First-principles data

Formula; Symmetry; Case; experiment; Theory; Remark; Result
Sc6AsTe3S2; C2/m; -; -; r2SCAN meta-GGA; -; "spectral position of the reflectivity minimum 460 nm; reflectance at the dip 26 %"
Al4C2SeS; I-4; -; -; r2SCAN meta-GGA; signs depend on the cell's orientation; "linear electrooptic coefficient r63 (ionic term) -0.25 pm/V; linear electrooptic coefficient r41 (ionic term) -0.33 pm/V; linear electrooptic coefficient r13 (ionic term) 0.10 pm/V; linear electrooptic coefficient r51 (ionic term) 0.10 pm/V"
Ta2Ni2GeSi; Pmc21; -; -; r2SCAN meta-GGA; -; DOS at EF with SOC 0.50 per eV per atom
Ni2TiGe; Fm-3m; neutral Ti vacancy, Ti-rich; -; r2SCAN meta-GGA; -; formation enthalpy 0.16 eV
Sr2Sc2O5; P4/mmm; -; -; SCAN+rVV10; -; heat of formation -3.52 eV per atom
In3Ga2As2Sb3; I-4m2; (100) face, 4.4 Å film; -; r2SCAN meta-GGA; -; calculated Eg 0.65 eV
TiMnPt6; P63/mmc; -; -; r2SCAN meta-GGA; -; calculated band gap with SOC 0.00 eV
CaAlIO6; P-31c; -; -; r2SCAN meta-GGA; -; calculated minimum direct band gap with spin-orbit coupling 3.93 eV
SrLaFeO4; I4mm; -; SrLaFeO4 (K2NiF4 type, I4/mmm): ordered moment = 4.96 μB (single crystal, for Fe); HSE06 hybrid DFT; -; "magnitude of the largest Fe magnetic moment within atomic spheres 3.92 Bohr magnetons; magnitude of the largest O magnetic moment within atomic spheres 0.10 Bohr magnetons"
Zn2TaN3; Cmc21; free carriers (electrons); -; HSE06+SOC; -; "thermopower S with 1e+18 carriers/cm³ at 900 K -649 μV K⁻¹; thermopower S with 1e+19 carriers/cm³ at 900 K -452 μV K⁻¹; thermopower S with 1e+20 carriers/cm³ at 900 K -263 μV K⁻¹; thermopower S with 1e+21 carriers/cm³ at 900 K -125 μV K⁻¹"
CuC3N2H4Cl3; P-1; -; -; r2SCAN+rVV10; -; magnetic moment per atom 0.00 μ_B/atom
ε-GaSe(0001) with a rhombohedral MoS2(0001) overlayer; -; -; -; r2SCAN+rVV10; -; "work per unit area to separate the interface into two free surfaces 0.25 J m⁻²; closest atomic contact across the interface 3.52 Å; interfacial dipole shift 0.09 eV"
NiAl2Si; P-3m1; -; -; r2SCAN meta-GGA; -; "average Bader volume of Ni 21.4 Å3; average Bader volume of Al 7.7 Å3; average Bader volume of Si 23.6 Å3"
AcSiBO5; P3121; -; -; r2SCAN meta-GGA; -; "electron DOS effective mass 0.44 m₀; effective density of states in the conduction band at 300 K 7.2e+18 per cm³; ΔE to next CB 1.06 eV; hole effective mass mp* 1.7 m₀; valence band DOS mass 2.9 m₀; Nv at 300 K 1.2e+20 per cm³"
MgCo2V2O8; Pm; -; -; r2SCAN+U; -; "average Bader volume of Mg 5.2 Å3; average Bader volume of Co 9.2 Å3; average Bader volume of V 7.5 Å3; average Bader volume of O 14.3 Å3"
Cs3MnF7; P4/mbm; -; -; HSE06 hybrid DFT; -; calculated Eg 4.28 eV
La3Co2Si2N3; I4/mmm; (100) surface, 7.5 Å film; -; HSE06 hybrid DFT; -; calculated Eg 0.00 eV
a-Al0.62Hf0.26Ba0.12O1.57; -; -; -; r2SCAN+rVV10; a learned potential made the glass; "mass density 5.341 g/cm³; modulus of elasticity in tension 118.745 GPa; average number of nearest neighbors per cation 5.392; avg. bond length 2.072 Å; energy of formation -3.386 eV per atom"
Ca3SiO; Pnma; -; -; r2SCAN+SOC; The undoped crystal's own electrons and holes change the coefficient by 10 μV/K or more up to 10¹⁸ per cm³ at 600 K and up to 10¹⁹ at 900 K, and the second set's often at heavier doping and lower temperature too. Those values hang on the gap, and on giving electrons and holes the same relaxation time. r2SCAN usually makes a gap too narrow. HSE06 gives these bands a gap of 0.62 eV; "intrinsic S at T = 600 K (DOS scattering model) -38 μV K⁻¹; intrinsic S at T = 900 K (DOS scattering model) -13 μV K⁻¹"
In3O4; Fd-3m; (310) face; -; r2SCAN meta-GGA; -; surface formation energy 0.62 J m⁻²
CaAlSiO4F; C2/c; -; -; HSE06 hybrid DFT; -; "lattice thermal conductivity κa at 300 K (Boltzmann transport, HSE06 hybrid functional) 7.68 W/(m·K); κL along b at 300 K (BTE, HSE06) 7.50 W/(m·K); lattice part of the thermal conductivity parallel to c at 300 K (Boltzmann transport theory, HSE06 hybrid DFT) 5.53 W/(m·K); κ-weighted median phonon MFP (HSE06, BTE, 300 K) 17.1 nm; direction-averaged LTC in the isotopically pure limit at 300 K (phonon BTE at the HSE06 level) 7.30 W/(m·K); 4ph share of the total scattering rate of heat-carrying phonons at 300 K (HSE06 phonon BTE) 8.6 %"
Zr3Ga5; Cmcm; Al substituting for Ga (site 1 of 3), 1 in 20; -; MACE-MPA-0 (machine-learned potential); -; substitution energy 0.17 eV
LuNi5; P6/mmm; -; -; r2SCAN meta-GGA; -; heat of formation -0.30 eV per atom
BaSrCoN2; C2/m; -; -; r2SCAN meta-GGA; -; mean atomic volume 19.1 Å³/atom